Simulation summary

Formula & Symmetry & System & Functional & Remark & Result & observed \\
\hline
YScSn & P4/nmm, No. 129 & - & DFT-PBEsol & - & lowest optical phonon at the zone centre (negative if imaginary) 74.74 cm⁻¹; resistivity from phonons at 300 K (in the basal plane) 64.22 μΩ cm; resistivity from phonons at 300 K (along c) 81.68 μΩ cm; electron-phonon coupling constant λ 0.255; electrons' mean free path at 300 K 3.618 nm & - \\
Ti2BrCl3 & Pmn21 & - & r²SCAN+U+rVV10 & - & Curie Weiss temperature -152 K & - \\
BaAg3Ga & Fmm2 & - & DFT (r2SCAN) & - & width of hyperbolic range 0.00 eV; mean interband ε2 from 800 to 2500 nm 40 & - \\
Sc2ZrCu & P4/mmm & (100) surface, ending in half a plane of Sc over ZrCu & DFT (r2SCAN) & - & surface energy 1.69 J/m2 & - \\
ScZr2In & I4/mmm, No. 139 & - & DFT (r2SCAN) & - & shear modulus 46 GPa; Young's modulus 117 GPa & - \\
Ag2SiTe3 & Cc, No. 9 & - & r²SCAN+SOC & The undoped crystal's own electrons and holes change the coefficient by 10 μV/K or more up to 10¹⁸ per cm³ at 600 K and up to 10¹⁹ at 900 K, and the second set's often at heavier doping and lower temperature too. Those values hang on the gap, and on giving electrons and holes the same relaxation time. r2SCAN usually makes a gap too narrow. HSE06 gives these bands a gap of 0.94 eV & undoped Seebeck coefficient (300 K) -530 μV/K; undoped Seebeck coefficient (600 K) -261 μV/K; undoped Seebeck coefficient (900 K) -135 μV/K & - \\
zinc sulphide polytype 54R & - & - & HSE06+SOC & - & mean electron mass 0.21 m_e & ZnS (hexagonal (C6v)): electron mass 0.28 m_e (single crystal) \\
tetragonal CdGeAs2(100) covered by orthorhombic Nb2C(011) & - & - & r²SCAN+rVV10 & this method failed a lab check: work of separation & work of separation 2.47 J/m² & - \\
EuGaGe & P63/mmc, No. 194 & - & DFT (r2SCAN) & - & states at the Fermi level per eV per atom of its element (Eu 5d) 0.53; states at the Fermi level per eV per atom of its element (Eu 4f) 0.62; states at the Fermi level per eV per atom of its element (Ga 4s) 0.027; states at the Fermi level per eV per atom of its element (Ga 4p) 0.22; states at the Fermi level per eV per atom of its element (Ge 4s) 0.010; states at the Fermi level per eV per atom of its element (Ge 4p) 0.15 & - \\
MgAg2GeS4 & I-42m, No. 121 & - & AM05 & - & mean electron mass 0.17 m_e & - \\
C10H21NO7Zn & P-1 & - & r²SCAN+rVV10 & - & energy above hull 129 meV/atom; cohesive energy 4.34 eV/atom; density 1.74 g/cm³ & - \\
silicon monoselenide & Cmc21, No. 36 & n-type carriers & HSE06+SOC & - & highest power factor over relaxation time (300 K) 6.4 ×10¹⁰ W/(m K² s); highest power factor over relaxation time (600 K) 17 ×10¹⁰ W/(m K² s); highest power factor over relaxation time (900 K) 33 ×10¹⁰ W/(m K² s) & - \\
elpasolite Cs2LiCeBr6 & - & - & r²SCAN+U & - & electron density of states mass 19 m_e; effective density of conduction states at 300 K 2e+21 per cm³; distance to the next conduction band of its spin 0.00 eV; distance to the conduction bottom of the other spin 0.89 eV; hole density of states mass 23 m_e; effective density of valence states at 300 K 2.7e+21 per cm³ & - \\
hafnium disulfide & R-3m, No. 166 & n-type carriers & HSE06+SOC & - & Seebeck coefficient at 300 K (doping 1e+18 per cm³) -539 μV/K; Seebeck coefficient at 300 K (doping 1e+19 per cm³) -342 μV/K; Seebeck coefficient at 300 K (doping 1e+20 per cm³) -159 μV/K; Seebeck coefficient at 300 K (doping 1e+21 per cm³) -44 μV/K & - \\
Cr2ZrO8 & P-3m1, No. 164 & - & r²SCAN+rVV10 shifted to the HSE06 gap & - & refractive index at 589 nm (across c) 2.37; refractive index at 589 nm (along c) 2.39 & - \\
FeIr2Al4 & R-3m & - & DFT (r2SCAN) & - & sizes of spin moments (with spin-orbit coupling, Fe) 2.56 μB; net spin moment (with spin-orbit coupling) 2.51 μB per formula unit & - \\
Pb2STe & Fddd & I-4m2 order & hybrid DFT (HSE06) & - & lattice constant a 6.297 Å; lattice constant c 12.43 Å; density 7.739 g/cm³; mean distance to the nearest neighbour 2.973 Å & - \\
amorphous Al0.54Ba0.25Si0.16Sr0.05O1.43 & - & - & r²SCAN+rVV10 & a learned potential made the glass & harmonic heat capacity (100 K) 0.220 J/(g K); harmonic heat capacity (150 K) 0.319 J/(g K); harmonic heat capacity (200 K) 0.401 J/(g K); harmonic heat capacity (250 K) 0.466 J/(g K); harmonic heat capacity (300 K) 0.519 J/(g K); harmonic heat capacity (400 K) 0.592 J/(g K) & - \\
FrP3O8 & P-3, No. 147 & - & DFT (r2SCAN) & - & bulk over shear modulus 1.26; longitudinal sound speed 4.98 km/s; transverse sound speed 3.09 km/s; mean sound speed 3.41 km/s; Debye temperature 419 K; minimum lattice thermal conductivity 1.1 W/(m K) & - \\
Mg2Pt3O8 & R-3m, No. 166 & - & DFT (r2SCAN) & - & static permittivity 9.4 & - \\
Li2Cu2TeO6 & C2/m, No. 12 & 300 K & DFT (r2SCAN) & - & frequency below which heat is carried (50%) 67 cm-1; frequency below which heat is carried (90%) 170 cm-1 & - \\
Zn3(AsO4)2 & P21/c & - & DFT (r2SCAN) & - & vibrational free energy (50 K) 70 meV/atom; vibrational free energy (100 K) 68 meV/atom; vibrational free energy (200 K) 58 meV/atom; vibrational free energy (298 K) 41 meV/atom; vibrational free energy (600 K) -48 meV/atom; vibrational free energy (1000 K) -221 meV/atom & - \\
W3MoSe8 & P-6m2, No. 187 & tungsten vacancy defect, Wyckoff position 1a (0, 0, 0) & r²SCAN+rVV10 with HSE06 band edges & further charges may be stable & transition level above valence band (+1/0) 0.11 eV; transition level below conduction band (+1/0) 1.32 eV; transition level above valence band (0/-1) 0.54 eV; transition level below conduction band (0/-1) 0.89 eV; transition level above valence band (-1/-2) 0.76 eV; transition level below conduction band (-1/-2) 0.67 eV & - \\
Sr2Mg12Ag7 & P-6, No. 174 & - & DFT (r2SCAN) & - & states at the Fermi level per eV per atom of its element (Sr 4d) 0.87; states at the Fermi level per eV per atom of its element (Ag 4d) 0.028 & - \\